{"formula": "LaNiRhSi₂", "sg": "I-4m2", "xc": "r2SCAN", "reflectance (450 nm) [%]": 43, "reflectance (550 nm) [%]": 42, "reflectance (633 nm) [%]": 43, "reflectance (650 nm) [%]": 44}
{"formula": "SrAg₂Au₄", "sg": "I4/mmm", "xc": "r2SCAN", "reflectance (450 nm) [%]": 50, "reflectance (550 nm) [%]": 71, "reflectance (633 nm) [%]": 72, "reflectance (650 nm) [%]": 71}
{"formula": "Zr4RuZn3", "sg": "P4/mmm", "xc": "r2SCAN", "reflectance (450 nm) [%]": 50, "reflectance (550 nm) [%]": 57, "reflectance (633 nm) [%]": 57, "reflectance (650 nm) [%]": 58}
{"formula": "CaLaZn₂Ga₂", "sg": "P-3m1", "xc": "r2SCAN", "reflectance (450 nm) [%]": 47, "reflectance (550 nm) [%]": 54, "reflectance (633 nm) [%]": 57, "reflectance (650 nm) [%]": 57}
{"formula": "La₂Pd₄AgSn₃", "sg": "P-4m2", "xc": "r2SCAN", "reflectance (450 nm) [%]": 36, "reflectance (550 nm) [%]": 49, "reflectance (633 nm) [%]": 53, "reflectance (650 nm) [%]": 53}
{"formula": "Mg₂In₃Sn₃", "sg": "Pmmm", "xc": "r2SCAN", "reflectance (450 nm) [%]": 85, "reflectance (550 nm) [%]": 84, "reflectance (633 nm) [%]": 83, "reflectance (650 nm) [%]": 83}
{"formula": "YbPdGa₂", "sg": "Cmcm", "xc": "r2SCAN", "reflectance (450 nm) [%]": 51, "reflectance (550 nm) [%]": 54, "reflectance (633 nm) [%]": 58, "reflectance (650 nm) [%]": 58}
{"formula": "Y₂Ir₃Zn", "sg": "R-3m", "xc": "r2SCAN", "reflectance (450 nm) [%]": 56, "reflectance (550 nm) [%]": 52, "reflectance (633 nm) [%]": 53, "reflectance (650 nm) [%]": 54}
{"formula": "Ta4W3Ru", "sg": "Pmmm", "xc": "r2SCAN", "reflectance (450 nm) [%]": 54, "reflectance (550 nm) [%]": 56, "reflectance (633 nm) [%]": 58, "reflectance (650 nm) [%]": 59}
{"formula": "SrPt", "sg": "Pnma", "xc": "r2SCAN", "reflectance (450 nm) [%]": 44, "reflectance (550 nm) [%]": 43, "reflectance (633 nm) [%]": 46, "reflectance (650 nm) [%]": 46}
{"formula": "MgTlP", "sg": "R-3m", "xc": "r²SCAN+rVV10", "reflectance (450 nm) [%]": 51, "reflectance (550 nm) [%]": 41, "reflectance (633 nm) [%]": 39, "reflectance (650 nm) [%]": 39}
{"formula": "YZrRuIr", "sg": "F-43m", "xc": "r2SCAN", "reflectance (450 nm) [%]": 39, "reflectance (550 nm) [%]": 46, "reflectance (633 nm) [%]": 53, "reflectance (650 nm) [%]": 54}
{"formula": "LaCu₂Al₉", "sg": "I4₁/amd", "xc": "r2SCAN", "reflectance (450 nm) [%]": 70, "reflectance (550 nm) [%]": 76, "reflectance (633 nm) [%]": 78, "reflectance (650 nm) [%]": 78}
{"formula": "ZrV₂Al₅", "sg": "I4/mmm", "xc": "r2SCAN", "reflectance (450 nm) [%]": 51, "reflectance (550 nm) [%]": 53, "reflectance (633 nm) [%]": 54, "reflectance (650 nm) [%]": 54}
{"formula": "Fr₂Te₂Se₃", "sg": "C2/m", "xc": "r²SCAN+rVV10", "reflectance (450 nm) [%]": 30, "reflectance (550 nm) [%]": 36, "reflectance (633 nm) [%]": 46, "reflectance (650 nm) [%]": 48}
{"formula": "BaRhAgSb₂", "sg": "P4/nmm", "xc": "r²SCAN+rVV10", "reflectance (450 nm) [%]": 32, "reflectance (550 nm) [%]": 30, "reflectance (633 nm) [%]": 42, "reflectance (650 nm) [%]": 43}